Computed values

DFT (PBEsol) gives K₃VO₈ (I4̄2m, #121) a unit cell volume of 339.7 Å³ and a number of atoms in the cell of 24.

DFT (r2SCAN) predicts that Nb₂Tl (I4/mmm, #139) has a unit cell volume of 118.1 Å³ and a number of atoms in the cell of 6.

HISS predicts that antiperovskite Mn4N (Pm-3m) has a unit cell volume of 69.13 Å³ and a number of atoms in the cell of 5.

DFT (r2SCAN) gives Mg₂ZnO₃ (Imm2, #44) a unit cell volume (Z = 2) of 141.8 Å³ and a volume per atom of 11.82 Å³.

hybrid DFT (HSE06) gives MgPbS₂ (C2/m, #12) a unit cell volume (Z = 6) of 528.8 Å³.

DFT-LDA gives Nb7Mo (I4/mmm) a unit cell volume (16 atoms) of 270.4 Å³ and a volume per atom of 16.90 Å³.

DFT (PBEsol) gives Nb₃N (Pnma, #62) a unit cell volume of 236.2 Å³, a number of atoms in the cell of 16 and a volume per atom of 14.76 Å³.

DFT (r2SCAN) gives Mg₃Mn₂N₄ (P2/m, #10) a unit cell volume of 202.9 Å³ and a number of formula units Z of 2.

PET-OMat-S (machine-learned potential) gives MoNi6In (P4/mmm) a unit cell volume of 99.18 Å³, a number of formula units Z of 1 and a volume per atom of 12.40 Å³.

MACE-MPA-0+D3(BJ) (machine-learned potential) gives Li2HfO3 (C2/c) a unit cell volume (24 atoms) of 234.2 Å³.

r²SCAN+rVV10 predicts that Li₃AgGa₂Al₃ (P6̄2m, #189) has a unit cell volume of 142.6 Å³ and a number of atoms in the cell of 9.

hybrid DFT (HSE06) predicts that BaPbS₂ (Pm, #6) has a unit cell volume of 122.9 Å³ and a number of formula units Z of 1.

DFT (r2SCAN) gives HfPd₉Zn₂ (P4/mmm, #123) a unit cell volume (12 atoms) of 179.9 Å³ and a volume per atom of 14.99 Å³.

DFT (r2SCAN) gives Rh₆Al₂B (Fm3̄m, #225) a unit cell volume of 475.2 Å³ and a number of formula units Z of 4.

SevenNet-l3i5 (machine-learned potential) predicts that FePt (Pm-3m) (remark: not the ground state) has a unit cell volume of 28.77 Å³ and a number of formula units Z of 1.

SCAN gives CsY2TlS4 (P-6m2) (remark: doubtful: the cell isn't fully relaxed) a unit cell volume (Z = 1) of 219.6 Å³.

DFT (r2SCAN) predicts that PbY₂S₄ (Cmcm, #63) has a unit cell volume (Z = 4) of 697.5 Å³ and a volume per atom of 24.91 Å³.

PET-OMAD-S (machine-learned potential) predicts that rock-salt SrSe has a unit cell volume of 238.0 Å³ and a number of atoms in the cell of 8.

DFT (r2SCAN) gives Sr2ZrRuO6 (P4/mmm) (remark: not the ground state) a unit cell volume (Z = 1) of 133.0 Å³.

r²SCAN+U+rVV10 predicts that Cu3(SeO3)2F2 (C2/m) has a unit cell volume (Z = 2) of 339.6 Å³.

HSE06+D3 predicts that Tl₂CdSnSe₄ (I4̄2m, #121) has a unit cell volume of 425.1 Å³ and a number of atoms in the cell of 16.

PBE+D3(BJ) gives In₂SeS (R3m, #160) a unit cell volume (hexagonal axes) of 332.4 Å³, a number of formula units Z of 3 and a volume per atom of 27.70 Å³.

DFT (r2SCAN) predicts that Pt₂Zn₂Sn (P3̄m1, #164) has a unit cell volume (Z = 1) of 88.50 Å³.

r²SCAN+rVV10 gives ZrVCr₄ (F4̄3m, #216) a unit cell volume of 325.7 Å³, a number of atoms in the cell of 24 and a volume per atom of 13.57 Å³.